{"compound": "Nb2PdSe4S2", "space_group": "C2/m", "method": "r²SCAN+rVV10", "C46 [GPa]": -1.6}
{"compound": "Yb2S3", "space_group": "Pnma, no. 62", "method": "HSE06", "calculated E_gap [eV]": 1.21, "observed": "Yb2S3 (cubic): band gap 2.38 eV"}
{"compound": "Ag2NbO2(PO4)", "space_group": "C2/m", "method": "r2SCAN", "electron effective mass for density of states calculations [m_e]": 0.70, "CB effective density of states at 300 K [per cm³]": 1.5e+19, "energy separation to the next conduction band [eV]": 0.40, "valence-band hole effective mass [m_e]": 11, "density of states effective mass of holes [m_e]": 15, "valence-band effective DOS at 300 K [per cm³]": 1.5e+21}
{"compound": "Ge2SeS", "space_group": "P21/m", "method": "optB86b-vdW", "sliding barrier ΔE_slide [meV Å⁻²]": 5.20}
{"compound": "cubic CoAl2O4(100) grown on rock-salt LiF(100)", "method": "r²SCAN+rVV10", "work of interfacial separation [J/m2]": 0.78, "minimum interfacial distance [Å]": 1.76, "interface dipole [eV]": 0.73}
{"compound": "Co2CuGe2", "space_group": "P3m1, no. 156", "method": "r2SCAN", "remark": "the magnetic order is undecided", "magnetic moment [μB per atom]": 0.00}
{"compound": "AuGeAs", "space_group": "C2, no. 5", "system": "conduction electrons", "method": "r²SCAN with spin–orbit coupling", "remark": "The undoped crystal's own electrons and holes change the coefficient by 10 μV/K or more up to 10¹⁹ per cm³ at 600 K and up to 10²⁰ at 900 K, and the second set's often at heavier doping and lower temperature too. Those values hang on the gap, and on giving electrons and holes the same relaxation time. r2SCAN usually makes a gap too narrow. HSE06 gives these bands a gap of 0.46 eV", "highest power factor normalised by the relaxation time at 300 K [×10¹⁰ W/(m K² s)]": 18, "highest power factor normalised by the relaxation time at 600 K [×10¹⁰ W/(m K² s)]": 54, "highest power factor normalised by the relaxation time at 900 K [×10¹⁰ W/(m K² s)]": 91}
{"compound": "Au2ZnGa", "space_group": "C2/c", "method": "r2SCAN", "plasma frequency ω_p [eV]": 6.86, "rms electron group velocity at E_F [×10⁵ m/s]": 10.9, "bulk resistivity × electron mean free path [×10⁻¹⁶ Ω m²]": 11.9, "ω_p,min [eV]": 6.59, "Drude plasma energy (maximum over directions) [eV]": 7.26, "product of bulk resistivity and mean free path (ρ_0λ) along the optimal axis [×10⁻¹⁶ Ω m²]": 11.0}
{"compound": "Ca3Al3N5", "space_group": "P-1, no. 2", "system": "300 K", "method": "r2SCAN", "cubic force at classical thermal amplitudes (% of harmonic)": 14, "4ph percentage of the scattering rate of heat-carrying modes": 11, "percentage contribution of tunneling to thermal conductivity": 11}
{"compound": "Ti2Ta2O9", "space_group": "C2/m, no. 12", "method": "r2SCAN", "enthalpy of formation [eV/atom]": -3.17}
{"compound": "HfTiC", "space_group": "R-3m, no. 166", "system": "(2,2) superlattice", "method": "PBEsol", "density of states within about 0.4 eV of the Fermi energy [states/eV per atom]": 0.470}
{"compound": "Sr6CaSn(BO3)6", "space_group": "R-3", "system": "(10-11) surface, ending in O over B, from the bulk band edges", "method": "HSE06", "surface electron affinity (EA) [eV]": 1.66}
{"compound": "AlICl2", "space_group": "C2/m", "system": "(111) surface", "method": "r²SCAN+rVV10", "E_surf [J/m2]": 0.09}
{"compound": "TiV3Te8", "space_group": "R-3m, no. 166", "method": "r²SCAN+rVV10", "magnitude of the V spin magnetic moment with spin-orbit coupling [μ_B]": 1.60, "net μ_spin (SOC) [μB per formula unit]": 4.27}
{"compound": "RbMgInCl6", "space_group": "P312, no. 149", "method": "r2SCAN", "lowest optical-branch frequency at the BZ center (negative for an imaginary mode) [cm⁻¹]": 60.74, "average high-frequency dielectric constant": 2.533, "static refractive index n(0) averaged over directions": 1.591, "linear birefringence (e-ray index minus o-ray index)": -0.086}
{"compound": "double perovskite Sr2GdSbO6", "system": "300 K", "method": "r2SCAN", "phonon frequency at 50% of cumulative κ_lat (grain size 100 nm) [cm⁻¹]": 68, "phonon frequency at 90% of cumulative κ_lat (grain size 100 nm) [cm⁻¹]": 206}